According to r2SCAN+U, AgCoF4 (space group C2/m) has a spacing between the uppermost valence band and the next one of like spin of 0.00 eV. At the r2SCAN+rVV10 level, YMnInTe3 (space group Cmcm) shows a spacing between the uppermost valence band and the next one of like spin of 0.31 eV. According to r2SCAN+U, orthorhombic LiCuFeO4 (lithium copper iron oxide) (space group Imma) has a spacing between the uppermost valence band and the next one of like spin of 0.00 eV. At the r2SCAN+rVV10 level, monoclinic K2PuS4Sb (space group P2/m) shows a spacing between the uppermost valence band and the next one of like spin of 0.00 eV. According to r2SCAN+rVV10, monoclinic Rb2Bi2PaS6 (rubidium bismuth protactinium sulfide) (space group C2/m) has a spacing between the uppermost valence band and the next one of like spin of 1.75 eV and an energy offset to the valence-band maximum of the other spin channel of 1.81 eV. At the r2SCAN level, monoclinic AuO6P2 (space group C2/c) shows a spacing between the uppermost valence band and the next one of like spin of 1.22 eV. At the r2SCAN+rVV10 level, orthorhombic BaGeMnS4 (space group Fdd2) shows a spacing between the uppermost valence band and the next one of like spin of 0.00 eV. According to r2SCAN, hexagonal La3NiGaS7 (lanthanum nickel gallium sulfide) (space group P6_3) has a spacing between the uppermost valence band and the next one of like spin of 0.00 eV.